DFT results

At the rMS-RPBEl level, VGaO2 [R-3m] (remark: doubtful: the cells may be in different spin or electronic states, so their differences needn't come from the stated change) shows a ΔEf of -1.56 eV atom⁻¹.
According to r2SCAN, K2PtRh2O6 [C2/m, No. 12] has a ΔEf of -1.18 eV atom⁻¹.
According to PET-OMat-S (machine-learned potential), CaHfIr [P4/nmm, No. 129] has a ΔEf of -0.65 eV atom⁻¹.
At the r2SCAN level, NaLi2SiF8 [P2/m] shows a ΔEf of -3.01 eV atom⁻¹.
At the r2SCAN level, Sr4InGa2 [R-3m] shows a ΔEf of -0.37 eV atom⁻¹.
According to r2SCAN+rVV10, MgMnSe2 [R3m, No. 160] has a ΔEf of -1.17 eV atom⁻¹.
At the AM05 level, Sc3NiCu2 [P4/mmm, No. 123] (remark: doubtful: it includes the strain energy of another functional's geometry) shows a ΔEf of -0.31 eV atom⁻¹.
According to r2SCAN, Sc5Ni [C2/m, No. 12] has a ΔEf of -0.11 eV atom⁻¹.